First-principles data

formula, space group, theory, remark, result
CrSbO2F6, #2, r2SCAN+U+rVV10, -, second-order elastic constant C44 18.4 GPa; second-order elastic constant C55 14.1 GPa; second-order elastic constant C66 19.5 GPa; second-order elastic constant C14 5.4 GPa; second-order elastic constant C15 -0.8 GPa; second-order elastic constant C16 -2.6 GPa
ScMg5, Cmmm, r2SCAN, -, second-order elastic constant C11 47.4 GPa; second-order elastic constant C12 46.4 GPa; second-order elastic constant C13 34.9 GPa; second-order elastic constant C22 52.0 GPa; second-order elastic constant C23 27.8 GPa; second-order elastic constant C33 70.0 GPa
K2LiVO4, #12, r2SCAN, -, second-order elastic constant C46 -13.2 GPa
C15H17AgN2O2S, #2, r2SCAN+rVV10, -, second-order elastic constant C45 -0.5 GPa; second-order elastic constant C46 -2.2 GPa; second-order elastic constant C56 4.1 GPa
Sr2HfSnO6, #14, r2SCAN, -, second-order elastic constant C44 96.9 GPa; second-order elastic constant C55 91.6 GPa; second-order elastic constant C66 91.6 GPa; second-order elastic constant C15 -0.2 GPa; second-order elastic constant C25 0.3 GPa; second-order elastic constant C35 0.1 GPa
CaIrZnSn, #38, r2SCAN, -, second-order elastic constant C11 95.8 GPa; second-order elastic constant C12 82.6 GPa; second-order elastic constant C13 40.2 GPa; second-order elastic constant C22 132 GPa; second-order elastic constant C23 41.6 GPa; second-order elastic constant C33 83.8 GPa
scheelite-type LuVO4, #88, r2SCAN, -, second-order elastic constant C11 281 GPa; second-order elastic constant C12 134 GPa; second-order elastic constant C13 108 GPa; second-order elastic constant C33 237 GPa; second-order elastic constant C44 62.1 GPa; second-order elastic constant C66 75.1 GPa
La5Co2Al3, #63, r2SCAN, elastically unstable, second-order elastic constant C11 103 GPa; second-order elastic constant C12 23.3 GPa; second-order elastic constant C13 35.7 GPa; second-order elastic constant C22 87.6 GPa; second-order elastic constant C23 35.1 GPa; second-order elastic constant C33 70.5 GPa
ScMoSi, #62, r2SCAN, -, second-order elastic constant C44 115 GPa; second-order elastic constant C55 83.6 GPa; second-order elastic constant C66 114 GPa
Ti2Co2RhIrAl2, #115, r2SCAN, -, second-order elastic constant C11 355 GPa; second-order elastic constant C12 93.8 GPa; second-order elastic constant C13 149 GPa; second-order elastic constant C33 299 GPa; second-order elastic constant C44 129 GPa; second-order elastic constant C66 75.5 GPa
Nb6GaSn, #38, r2SCAN, -, second-order elastic constant C11 300 GPa; second-order elastic constant C12 143 GPa; second-order elastic constant C13 87.1 GPa; second-order elastic constant C22 235 GPa; second-order elastic constant C23 120 GPa; second-order elastic constant C33 284 GPa
V2S3, P-1, r2SCAN, -, second-order elastic constant C44 58.7 GPa; second-order elastic constant C55 59.6 GPa; second-order elastic constant C66 56.8 GPa; second-order elastic constant C14 -3.0 GPa; second-order elastic constant C15 -5.1 GPa; second-order elastic constant C16 12.2 GPa
Rh5CuAl4, #123, r2SCAN, -, second-order elastic constant C11 344 GPa; second-order elastic constant C12 147 GPa; second-order elastic constant C13 150 GPa; second-order elastic constant C33 332 GPa; second-order elastic constant C44 121 GPa; second-order elastic constant C66 124 GPa
Ba3LuB9O18, #176, r2SCAN, -, second-order elastic constant C11 163 GPa; second-order elastic constant C12 54.4 GPa; second-order elastic constant C13 28.2 GPa; second-order elastic constant C33 59.1 GPa; second-order elastic constant C44 19.1 GPa
Sc2TiNi3, Immm, r2SCAN, -, second-order elastic constant C11 165 GPa; second-order elastic constant C12 96.1 GPa; second-order elastic constant C13 90.8 GPa; second-order elastic constant C22 175 GPa; second-order elastic constant C23 113 GPa; second-order elastic constant C33 173 GPa
Sc3AsTe2, #12, r2SCAN, -, second-order elastic constant C11 128 GPa; second-order elastic constant C12 39.2 GPa; second-order elastic constant C13 48.4 GPa; second-order elastic constant C22 129 GPa; second-order elastic constant C23 49.5 GPa; second-order elastic constant C33 119 GPa
Pd8Ge2P, #12, r2SCAN, -, second-order elastic constant C11 198 GPa; second-order elastic constant C12 140 GPa; second-order elastic constant C13 137 GPa; second-order elastic constant C22 244 GPa; second-order elastic constant C23 155 GPa; second-order elastic constant C33 216 GPa
Sc8PTe4Se3, R-3m, r2SCAN, -, second-order elastic constant C11 130 GPa; second-order elastic constant C12 46.1 GPa; second-order elastic constant C13 52.4 GPa; second-order elastic constant C33 129 GPa; second-order elastic constant C44 57.6 GPa; second-order elastic constant C14 -18.9 GPa
Ruddlesden–Popper SrDy2Al2O7, -, r2SCAN, -, second-order elastic constant C11 330 GPa; second-order elastic constant C12 103 GPa; second-order elastic constant C13 140 GPa; second-order elastic constant C33 315 GPa; second-order elastic constant C44 137 GPa; second-order elastic constant C66 144 GPa
SrMnOS, Cmc21, r2SCAN, -, second-order elastic constant C11 110 GPa; second-order elastic constant C12 55.9 GPa; second-order elastic constant C13 29.5 GPa; second-order elastic constant C22 93.3 GPa; second-order elastic constant C23 36.4 GPa; second-order elastic constant C33 134 GPa
SrRhPdSn2, #129, r2SCAN, -, second-order elastic constant C11 131 GPa; second-order elastic constant C12 60.1 GPa; second-order elastic constant C13 72.8 GPa; second-order elastic constant C33 126 GPa; second-order elastic constant C44 36.5 GPa; second-order elastic constant C66 43.3 GPa
Ba3Pd2Cu2, #12, r2SCAN, -, second-order elastic constant C46 -1.0 GPa
V2OF7, Cm, r2SCAN+U+rVV10 and HSE06, -, second-order elastic constant C46 1.1 GPa
Sn8O5(PO4)2, #12, r2SCAN, -, second-order elastic constant C11 63.4 GPa; second-order elastic constant C12 27.5 GPa; second-order elastic constant C13 11.2 GPa; second-order elastic constant C22 65.1 GPa; second-order elastic constant C23 17.8 GPa; second-order elastic constant C33 39.6 GPa
La2Pd6Ga, #164, r2SCAN, -, second-order elastic constant C11 187 GPa; second-order elastic constant C12 84.2 GPa; second-order elastic constant C13 88.1 GPa; second-order elastic constant C33 156 GPa; second-order elastic constant C44 28.2 GPa; second-order elastic constant C14 10.0 GPa
Nb2RhPt6, #12, r2SCAN, -, second-order elastic constant C46 6.4 GPa
Co3Pt7, C2/m, r2SCAN, -, second-order elastic constant C11 368 GPa; second-order elastic constant C12 207 GPa; second-order elastic constant C13 148 GPa; second-order elastic constant C22 332 GPa; second-order elastic constant C23 192 GPa; second-order elastic constant C33 375 GPa
TiNi5As, #123, r2SCAN, -, second-order elastic constant C11 249 GPa; second-order elastic constant C12 158 GPa; second-order elastic constant C13 156 GPa; second-order elastic constant C33 243 GPa; second-order elastic constant C44 80.8 GPa; second-order elastic constant C66 101 GPa
CoIr2Ge4, #12, r2SCAN, -, second-order elastic constant C11 208 GPa; second-order elastic constant C12 110 GPa; second-order elastic constant C13 67.0 GPa; second-order elastic constant C22 154 GPa; second-order elastic constant C23 142 GPa; second-order elastic constant C33 242 GPa
Y2Co(SO4)2(TeO3)2, #2, r2SCAN+U, -, second-order elastic constant C24 1.3 GPa; second-order elastic constant C25 -11.1 GPa; second-order elastic constant C26 -2.3 GPa; second-order elastic constant C34 9.0 GPa; second-order elastic constant C35 -4.6 GPa; second-order elastic constant C36 11.5 GPa
BaIn2F8, #12, r2SCAN, -, second-order elastic constant C11 204 GPa; second-order elastic constant C12 67.5 GPa; second-order elastic constant C13 67.1 GPa; second-order elastic constant C22 181 GPa; second-order elastic constant C23 74.4 GPa; second-order elastic constant C33 164 GPa
BaPdSn2Ge, I4mm, r2SCAN, -, second-order elastic constant C11 106 GPa; second-order elastic constant C12 41.3 GPa; second-order elastic constant C13 47.5 GPa; second-order elastic constant C33 107 GPa; second-order elastic constant C44 37.5 GPa; second-order elastic constant C66 32.2 GPa